Calculated properties

Cu2HgSnSe2Te2 [Fmm2, No. 42] (uniaxial [010] strain of +1%, laterally clamped) was studied in r2SCAN, where its near-Fermi-level density of states (DOS, window half-width ≈ 0.2 eV) equals 0.090 states/eV per atom, its elastic strain energy equals 0.732 meV/atom and its uniaxial stress σ (positive in tension) equals 0.827 GPa. Within MS-B86bl, Hf3Si [Pm-3m, No. 221] (remark: doubtful) is found to have a near-Fermi-level density of states (DOS, window half-width ≈ 0.2 eV) of 0.793 states/eV per atom. WGeSi [C2/m, No. 12] was studied in HSE06, where its near-Fermi-level density of states (DOS, window half-width ≈ 0.2 eV) equals 0.067 states/eV per atom. Ga5N4Sb [R3m, No. 160] (biaxial ε_∥ = +1%, (0001) plane) was studied in rev-vdW-DF2, where its near-Fermi-level density of states (DOS, window half-width ≈ 0.2 eV) equals 0.134 states/eV per atom, its elastic strain energy equals 2.674 meV/atom and its mean biaxial stress (tension positive) equals 2.946 GPa.